Compound	Space group	System	Method	Result
P21/m Ir4Si5(001) on P42/mnm MgF2(100)	-	-	r²SCAN+rVV10	shortest distance across the interface 1.73 angstrom; potential step due to the interface dipole 0.44 eV
Np2Br3Cl3	P-6	-	r²SCAN+rVV10	ΔEf -2.24 eV atom⁻¹
Fm-3m nickel disilicide (111) with a P-6m2 molybdenum monocarbide (11-20) overlayer	-	-	r²SCAN+rVV10	separation work 3.09 J/m²; shortest distance across the interface 1.83 angstrom; contact potential difference -0.38 eV
LiTa3O8	C2/c	Ti on Ta's site, site 8f at 0.24 0.09 0.75	r²SCAN with HSE06 band edges	free-to-bound emission linewidth at 300 K (electron capture in charge state 0) 0.73 eV
Nd2RhSi3	P6/mmm	-	DFT (r2SCAN)	superconducting gap parameter Δ without local 4f moments 0.15 meV; superconducting gap spread without 4f moments 70 %; λL (no 4f moments) 80 nm; superconducting ξ with 4f magnetism excluded 360 nm; electronic specific heat coefficient γ including electron-phonon enhancement 11 mJ/(K² mol of formula units); total density of states at EF (spin up + spin down) 0.51 per eV per atom
Mg11Zn(NO3)2(OH)14F8	P1	-	r²SCAN+rVV10	elastic shear modulus 26 GPa; Young's modulus of elasticity 66 GPa
C18H10N2S2	Pmn21	-	r²SCAN + SOC	energy separation of the spin-split valence bands 0.00 meV; SOC-induced conduction-band spin splitting 0.00 meV
Hf2MnCoIr2Al2	P-4m2	-	DFT (r2SCAN)	Vzz(Al) -0.42 ×10²¹ V/m²; Al quadrupolar asymmetry parameter ηQ 0.12; modulus of the aluminum nuclear quadrupole coupling e²Qq/h 1.48 MHz; frequency of the uppermost Al NQR line 0.443 MHz